DFT results

Ni2Ti3O8 (C2/m, monoclinic)
functional: TASK
remark: another spin order may be lower
total spin moment per formula unit: 4.00 μB

U2SbN2 (I4/mmm, tetragonal)
functional: DFT (LDA)
total spin moment per formula unit: 2.98 μB

Zn2TaN3 (Cmc21)
functional: HSE06+D3
total spin moment per formula unit: 0.00 μB

AgCdGaSiP2S2 (P-42_1m, tetragonal)
functional: DFT (r2SCAN)
total spin moment per formula unit: 0.00 μB

Cr8P5 (Amm2, orthorhombic)
functional: DFT (r2SCAN)
total spin moment per formula unit: 0.00 μB

RbKS (P-43m, cubic)
functional: DFT (r2SCAN)
total spin moment per formula unit: 0.00 μB

RbGa6Ge (R-3m, rhombohedral)
functional: r2SCAN+rVV10
total spin moment per formula unit: 0.00 μB

CsK2As (Fm-3m, cubic)
functional: r2SCAN+rVV10
total spin moment per formula unit: 0.00 μB